First-principles data

At the HSE06 level, BF<sub>5</sub>Mg (space group C2/c) shows a calculated energy gap of 10.0 eV.

At the r2SCAN level, the (211) surface of Ba7SrTi8O24 (space group I4mm) shows a surface energy per unit area of 1.1 J m-2.

At the r2SCAN level, monoclinic scandium oxide fluoride(11-1) surface (F termination above O) shows a surface energy per unit area of 0.9 J m-2.

At the r2SCAN level, Ga<sub>2</sub>PtSr<sub>2</sub> (space group C2/m) (remark: metallic, and in good metals electrons carry most of the heat) shows a B/G of 2.41, a P-wave velocity V<sub>P</sub> of 3.38 km/s, a transverse speed of sound of 1.75 km/s, an average sound velocity of 1.96 km/s, a Debye temperature (Θ<sub>D</sub>) of 195 K and a minimum phonon thermal conductivity of 0.43 W/(m·K).

According to r²SCAN with HSE06 band edges, In incorporated on the Li sublattice in ferroelectric lithium metaniobate (space group R3c) (remark: further charges may be stable) has a zero-phonon line for hole capture in charge state +1 of 4.43 eV, a reorganization energy for hole capture by the q = +1 defect of 0.59 eV, an avg. phonon energy (h⁺ capture at q = +1) of 83 meV, a lower limit of the Huang-Rhys parameter for hole capture at q = +1 of 7.2, a classical energy barrier for hole capture by multiphonon emission at charge +1 of 6.20 eV and a vertical emission energy for radiative hole capture by the +1 state of 3.84 eV.

At the HSE06 level, CuHfKSSe<sub>2</sub> (space group Cmcm) shows a calculated direct band gap of 1.37 eV, a calculated E<sub>g</sub> (with SOC) of 1.30 eV and a calculated SOC-corrected minimum direct gap of 1.35 eV.

At the r²SCAN+rVV10 level, Cl<sub>6</sub>Hg<sub>3</sub>SnTe<sub>2</sub> (space group C2/m) shows an EFG V<sub>zz</sub> (Sn) of -1.49 ×10²¹ V/m², a Sn quadrupolar asymmetry parameter η<sub>Q</sub> of 0.28, an EFG V<sub>zz</sub> (Te) of -28.6 ×10²¹ V/m² and a Te quadrupolar asymmetry parameter η<sub>Q</sub> of 0.64.

According to HSE06, Al<sub>3</sub>NiRu<sub>4</sub>Ti<sub>2</sub> (space group P4mm) (remark: doubtful: it includes the strain energy of another functional's geometry) has a ΔH<sub>f</sub> of -0.9 eV/atom.